Within r²SCAN, Ag1 O3 Pt1 in Fd-3m, no. 227 is found to have a d ln M/d ln V of -0.01 and a K of 147 GPa.